formula; space group; case; functional; γ_(001) (most stable termination, Bi-rich limit) [J/m2]
Ga2BiSb; I-42d; face: (0 0 1), rich: Bi; r²SCAN+rVV10; 0.67